First-principles data

KBiSSe (No. 10)
functional: DFT (r2SCAN)
E − E(R3m order, 33% unlike pairs): 7.916 meV/atom